Simulation summary

Formula  Symmetry  Functional  Result
HfGeSi2O8  P3  PET-OMAD-S (machine-learned potential)  unit cell volume 225.0 Å³; number of atoms in the cell 12; volume per atom 18.75 Å³
CdZn5O6  Cm  MACE-MPA-0 (machine-learned potential)  unit-cell volume (24 atoms) 314.7 Å³; volume per atom 13.11 Å³
TaNi4Pd  F-43m  DFT (r2SCAN)  unit cell volume 289.7 Å³; number of atoms in the cell 24
ZrPd  Cmcm  DFT (r2SCAN)  unit cell volume 152.2 Å³; number of formula units Z 4; volume per atom 19.02 Å³